DFT results

Calculations on Dy$_{2}$PdHg in Fm-3m with DFT (PBE) (remark: 4f moments left out) yield a net magnetic moment of 0.00 μB per formula unit. With r2SCAN meta-GGA, we obtain for CuGaWMo$_{2}$O$_{8}$ in Cmc2$_{1}$ a net magnetic moment of 0.00 μB per formula unit. Calculations on CaB$_{2}$O$_{4}$ in P2$_{1}$ with HSE06 hybrid DFT yield a net magnetic moment of 0.00 μB per formula unit. With HISS, we obtain for ScVO$_{3}$ in R-3 (remark: other calculations of this phase find no net moment) a net magnetic moment of 2.0 μB per formula unit. With r2SCAN meta-GGA, we obtain for Fe5Ni6Al in Immm (remark: another spin order may be lower) a net magnetic moment of 18.0 μB per formula unit. With r2SCAN+rVV10, we obtain for GdAgSe2 in I41md a net magnetic moment of 0.00 μB per formula unit. Calculations on Ti$_{4}$NiCd$_{2}$ in I4/mmm with r2SCAN meta-GGA (remark: the magnetic order is undecided) yield a net magnetic moment of 0.00 μB per formula unit. Calculations on RaBaPo2 in P-3m1 with r2SCAN meta-GGA yield a net magnetic moment of 0.00 μB per formula unit. With rVV10, we obtain for SnReS$_{2}$Se$_{2}$ in Cm (remark: another spin order may be lower) a net magnetic moment of 0.97 μB per formula unit. With r2SCAN+rVV10, we obtain for Hf$_{2}$O$_{3}$Se in P2$_{1}$ a net magnetic moment of 0.00 μB per formula unit. Calculations on HoTeI in Pmmn with r2SCAN+rVV10 (remark: 4f moments left out) yield a net magnetic moment of 0.00 μB per formula unit. With r2SCAN+rVV10, we obtain for NdIrIn$_{2}$ in Cmcm (remark: 4f moments left out) a net magnetic moment of 0.00 μB per formula unit. Calculations on Sc$_{4}$C$_{3}$ in R-3m with r2SCAN meta-GGA yield a net magnetic moment of 0.00 μB per formula unit. Calculations on CaTiPd6 in P4/mmm with r2SCAN meta-GGA yield a net magnetic moment of 0.00 μB per formula unit. With r2SCAN+rVV10, we obtain for Cs$_{2}$KAs in F-43m a net magnetic moment of 0.00 μB per formula unit. With r2SCAN meta-GGA, we obtain for Ca$_{5}$CuO$_{6}$ in C2/m a net magnetic moment of 0.00 μB per formula unit. With r2SCAN meta-GGA, we obtain for Ac$_{2}$ThN$_{2}$ in P-3m1 a net magnetic moment of 1.4 μB per formula unit. With DFT (PBE), we obtain for Mg$_{2}$Si in P31m a net magnetic moment of 0.00 μB per formula unit. Calculations on Ag$_{2}$HfF$_{6}$ in P-62m with r2SCAN meta-GGA yield a net magnetic moment of 0.00 μB per formula unit. With r2SCAN meta-GGA, we obtain for DyCoRu2B2 in No. 65 (remark: 4f moments left out; the magnetic order is undecided) a net magnetic moment of 1.00 μB per formula unit. Calculations on TiVO$_{4}$ in Cmmm with r2SCAN+U yield a net magnetic moment of 0.00 μB per formula unit. Calculations on ReIrB$_{4}$ in Pmma with r2SCAN meta-GGA yield a net magnetic moment of 0.00 μB per formula unit. Calculations on H$_{4}$FeMnO$_{4}$ in P2/m with r2SCAN+rVV10 (remark: not the ground state) yield a net magnetic moment of 9.0 μB per formula unit. With r2SCAN meta-GGA, we obtain for Tl$_{3}$VO$_{4}$ in P6$_{3}$ a net magnetic moment of 0.00 μB per formula unit. Calculations on TlBiS$_{2}$ in R-3m with optB86b-vdW yield a net magnetic moment of 0.00 μB per formula unit. Calculations on beta-Ta$_{3}$Ge with r2SCAN meta-GGA yield a net magnetic moment of 0.00 μB per formula unit. Calculations on A15 Cr3Ru in Pm-3n with DFT (PBEsol) yield a net magnetic moment of 0.00 μB per formula unit. Calculations on Mg$_{2}$CdS$_{3}$ in Cmc2$_{1}$ with r2SCAN+rVV10 yield a net magnetic moment of 0.00 μB per formula unit. Calculations on Bi$_{2}$NiO$_{5}$ in P2$_{1}$/c with r2SCAN+U+rVV10 yield a net magnetic moment of 0.00 μB per formula unit. Calculations on Tb$_{2}$CuGe$_{4}$O$_{12}$ in P-1 with r2SCAN meta-GGA (remark: 4f moments left out; the magnetic order is undecided) yield a net magnetic moment of 0.00 μB per formula unit. With r2SCAN meta-GGA, we obtain for Cu$_{2}$C$_{3}$Se$_{2}$ in P2$_{1}$/m a net magnetic moment of 0.00 μB per formula unit. With r2SCAN+rVV10, we obtain for Li$_{5}$TlS$_{4}$ in P-3m1 a net magnetic moment of 0.00 μB per formula unit.